Formula	Theory	Interband ε2 at 3 eV	Interband ε2 at 5 eV
CuPt-ordered InSb0.5As0.5	r2SCAN+rVV10	11	8.2